Ge2Ru3SiZr3 (P-62m); MACE-MPA-0 (machine-learned potential); formation energy: -0.87 eV/atom
Rh3Y7 (P6_3mc); r2SCAN meta-GGA; formation energy: -0.61 eV/atom
IrLaMg2 (Cmcm); r2SCAN meta-GGA; formation energy: -0.50 eV/atom
RbTbSe2 (R-3m); rev-vdW-DF2; formation energy: -1.79 eV/atom
Li5OP (P4/mmm); DFT-LDA; formation energy: -1.14 eV/atom
GdY3C8 (Immm); MACE-MPA-0 (machine-learned potential); formation energy: -0.28 eV/atom
Be2NiRh (Fm-3m); r2SCAN meta-GGA; formation energy: -0.60 eV/atom
F7HK2Ti (P2_1/m); r2SCAN meta-GGA; formation energy: -3.20 eV/atom
Li5CoCl8 (Cmmm); r²SCAN+U; formation energy: -1.67 eV/atom
ordered CsCuCdSe1.5S0.5 (Cm); PET-OMAD-S (machine-learned potential); formation energy: -0.67 eV/atom
Cu2F9FeK3 (P-3m1); r²SCAN+U; formation energy: -2.52 eV/atom
Ag3Br6I2Th (C2/m); r²SCAN+rVV10; formation energy: -0.96 eV/atom